Simulation summary

Crystal	Symmetry	Theory	Critical temperature Tc (Coulomb pseudopotential μ* = 0.10) [K]	Critical temperature Tc (Coulomb pseudopotential μ* = 0.16) [K]
tetragonal La2Au3GaAl4	P-4m2, no. 115	r2SCAN	0.28	0.00
BaIrIn2	Cmcm	r2SCAN	0.51	0.00
cubic Ti3TaN4	Pm-3m, no. 221	r2SCAN	25	18
tetragonal La2ZrPd9	P4/mmm, no. 123	r2SCAN	0.00	0.00
tetragonal Rh5Zn4Ga	P4/mmm, no. 123	r2SCAN	0.00	0.00
tetragonal ScZrBi	P4/nmm, no. 129	PBEsol + spin-orbit coupling	1.1	0.25
hexagonal Ti3GeN2	P6_3/mmc, no. 194	r2SCAN	5.0	1.7
Nb3Ge2	P4/mbm	r2SCAN	10	6.6
V4AuGaC2	P-6m2	PBEsol + spin-orbit coupling	0.00	0.00
orthorhombic Y3Pd5	Cmcm, no. 63	r2SCAN	0.00	0.00
tetragonal YCu4Al8	I4/mmm, no. 139	r2SCAN	0.00	0.00
Ca5Pd6Ge6	Im-3m	r2SCAN	0.00	0.00
Ca3Pd2Ga2	Pbcm	PBEsol	0.00	0.00
tetragonal La2RhIrB2N2	P-4m2, no. 115	PBEsol + spin-orbit coupling	0.18	0.00